Computed values

RaS2 (C2/c), (001) in-plane biaxial strain of -0.8% by HSE06 → longest distance from S to its first shell of neighbours 2.106 Å, strain normal to the (001) plane 0.760 %
Ti2Pt2S3Se5 (Pm), under uniaxial strain of +0.75% in the [001] direction by rVV10 → longest distance from S to its first shell of neighbours 2.453 Å, mean transverse strain -0.106 %